Simulation summary

| Crystal | Symmetry | Method | R at λ = 450 nm [%] | R at λ = 550 nm [%] | R at λ = 633 nm [%] | R at λ = 650 nm [%] |
|---|---|---|---|---|---|---|
| Pd5Au5Zn2 | C2/m | DFT-r2SCAN | 52 | 57 | 61 | 62 |
| Sr3Mg3Ag8 | Immm, No. 71 | DFT-r2SCAN | 75 | 78 | 79 | 79 |
| Sc2Zn2Sn | P4/mbm, No. 127 | DFT-r2SCAN | 49 | 50 | 53 | 54 |
| Hf2TiPdN | P4/mmm | DFT-r2SCAN | 50 | 50 | 48 | 50 |
| Mg2RhSi2 | C2/m, No. 12 | DFT-r2SCAN | 47 | 44 | 50 | 51 |
| Ti5O | C2/c | DFT-r2SCAN | 53 | 56 | 57 | 57 |
| La3Rh2Pt2Ge4 | Immm, No. 71 | DFT-r2SCAN | 42 | 39 | 43 | 44 |
| Ca2PdAg3 | Cm, No. 8 | DFT-r2SCAN | 52 | 64 | 67 | 66 |
| Nb5Ru6Sn | Immm, No. 71 | DFT-r2SCAN | 59 | 59 | 59 | 59 |
| ScNiIn2 | Cmcm, No. 63 | DFT-r2SCAN | 46 | 49 | 52 | 52 |
| Sc2Zr5In | Amm2, No. 38 | DFT-r2SCAN | 55 | 55 | 57 | 57 |
| Y3Ga3AlGe2 | P-62m, No. 189 | DFT-r2SCAN | 55 | 55 | 59 | 59 |
| CoVSe4 | Cm | r2SCAN+rVV10 | 40 | 44 | 44 | 44 |
| Ag3Te2Cl2 | C2/m, No. 12 | r2SCAN+rVV10 | 23 | 18 | 20 | 20 |
| La3Sn4Bi | I4/mcm, No. 140 | DFT-r2SCAN | 53 | 53 | 52 | 52 |
| Ba4Zn3Ge5 | P-6m2, No. 187 | DFT-r2SCAN | 42 | 40 | 43 | 43 |
| TiV5Mo2 | I4/mmm, No. 139 | DFT-r2SCAN | 52 | 55 | 56 | 57 |
| La2AgSi2 | P4/mbm, No. 127 | DFT-r2SCAN | 50 | 47 | 47 | 46 |
| Pd8Cu | I4/mmm, No. 139 | DFT-r2SCAN | 68 | 70 | 73 | 73 |
| PdPt2P | Cmcm, No. 63 | DFT-r2SCAN | 47 | 54 | 57 | 57 |
| YbRhSn | P-62m, No. 189 | DFT-r2SCAN | 51 | 50 | 56 | 59 |
| ScHfRhZn | P4mm, No. 99 | DFT-r2SCAN | 47 | 51 | 54 | 54 |
| HfTaCr4 | F-43m, No. 216 | DFT-r2SCAN | 64 | 66 | 66 | 67 |
| WMo | Cm, No. 8 | DFT-r2SCAN | 56 | 57 | 58 | 58 |
| YbPtP | P-6m2, No. 187 | DFT-r2SCAN | 49 | 50 | 49 | 50 |
| Ba2Cu7Al12 | P-6, No. 174 | DFT-r2SCAN | 67 | 65 | 64 | 64 |
| Ti3IrSe8 | R-3m, No. 166 | r2SCAN+rVV10 | 31 | 33 | 42 | 41 |
| Y2AgAu | Fm-3m, No. 225 | DFT-r2SCAN | 25 | 39 | 51 | 55 |
| Zr2CuZn3 | P6_3/mmc, No. 194 | DFT-r2SCAN | 48 | 53 | 57 | 59 |
| ErAgSn | P63mc | DFT-r2SCAN | 48 | 56 | 58 | 57 |
| Zr4InGaN2 | P-6m2, No. 187 | DFT-r2SCAN | 56 | 55 | 52 | 52 |
| Ni3AuAl2 | P4/mmm, No. 123 | DFT-r2SCAN | 48 | 55 | 59 | 60 |